DFT results

crystal & space group & system & theory & remark & result \\
\hline
LiC₂O₂ & C2/m & - & r²SCAN & - & effective mass of electrons along the crystallographic c axis 1.6 mₑ; conduction-band effective mass along b 31 mₑ \\
La₂AuGe₃ & Fmmm & - & r²SCAN & - & worst-axis ρ0λ 39.1 ×10⁻¹⁶ Ω m² \\
LaCu₃O₄ & Pm-3n & - & MACE-MPA-0 (machine-learned potential) & - & E_f -1.55 eV per atom \\
LaYO₃(001) (Pnma) with a Cu(110) (Fm-3m) overlayer & - & - & r2SCAN+rVV10 with HSE06 band edges & this method failed a lab check: a barrier's change between two metals on one substrate & n-type barrier height 2.82 eV; p-type barrier height 3.53 eV \\
HfGeS₂ & R-3m & - & HSE06 & - & lowest Γ-point phonon frequency excluding acoustic modes (imaginary reported as negative) 45.95 cm^-1 \\
Ba2YAlS5 & Cmc21 & at 600 K & r2SCAN+rVV10 & - & median vg (heat carriers, highest-κ direction) 1.7 km s⁻¹; median lifetime of heat-carrying phonons along the direction of highest thermal conductivity 4.1 ps \\
Ca₂AgNiN₂ & Pmmm & - & r²SCAN & - & zz component of the Ag electric-field-gradient tensor in its principal axis system -24.2 ×10²¹ V/m²; Ag quadrupolar asymmetry parameter ηQ 0.29; zz component of the Ca electric-field-gradient tensor in its principal axis system 2.11 ×10²¹ V/m²; Ca quadrupolar asymmetry parameter ηQ 0.42; Ca quadrupolar coupling constant CQ (absolute value) 2.08 MHz; highest-frequency Ca NQR line 0.438 MHz \\
SmAlGe & I4₁md & - & HSE06 & - & undoped electrical conductivity over relaxation time at 300 K 29 ×10¹⁸ per Ω m s; undoped electrical conductivity over relaxation time at 600 K 40 ×10¹⁸ per Ω m s; undoped electrical conductivity over relaxation time at 900 K 56 ×10¹⁸ per Ω m s \\
Ba₂SnSbP & P2₁/m & holes & r2SCAN + SOC & The undoped crystal's own electrons and holes change the coefficient by 10 μV/K or more up to 10¹⁹ per cm³ at 300 K, up to 10²⁰ at 600 K and up to 10²⁰ at 900 K, and the second set's often at heavier doping and lower temperature too. Those values, of which some even have their sign reversed, hang on the gap, and on giving electrons and holes the same relaxation time. r2SCAN usually makes a gap too narrow. HSE06 gives these bands a gap of 0.23 eV & S at carrier concentration 1e+18 cm⁻³ and T = 900 K -84 μV K⁻¹; S at carrier concentration 1e+19 cm⁻³ and T = 900 K -68 μV K⁻¹; S at carrier concentration 1e+20 cm⁻³ and T = 900 K 90 μV K⁻¹; S at carrier concentration 1e+21 cm⁻³ and T = 900 K 55 μV K⁻¹ \\
MoBr₂Cl & Pmmn & - & r2SCAN+U+rVV10 & - & cell volume per atom 28.6 Å³/atom \\
SrPb₃V₂O₈ & Amm2 & - & HSE06 & - & largest on-site spin moment 0.978 Bohr magnetons \\
TlSrScCl₆ & P-31c & - & HSE06 & - & computed lowest direct bandgap 4.62 eV; computed SOC-corrected band gap 4.41 eV; computed lowest direct energy gap with spin–orbit effects 4.49 eV \\
Sr₂SbI & R-3m & - & r2SCAN+rVV10 & - & E_f -1.58 eV per atom \\
Rh3Ga2Al & P4/mmm & - & r²SCAN & - & bare intraband plasma frequency ħω_p 4.83 eV; minimum unscreened plasma energy over polarizations 4.62 eV; lowest plasmon energy 19.62 eV; solar absorptivity of the opaque material 48 %; visible light transmittance of a 10 nm film 31 %; energy width ΔE of the hyperbolic window 0.00 eV \\
Nb₃O₅ & Cc & (102) facet, top layer Nb₃O₅, then Nb₃O₅, from the bulk band edges & HSE06 & - & surface ionization potential 4.76 eV \\
CaLaAuGa & F-43m & - & SCAN+rVV10 & - & density of electronic states g(E) within roughly 0.4 eV on either side of the Fermi level 0.595 states/eV per atom \\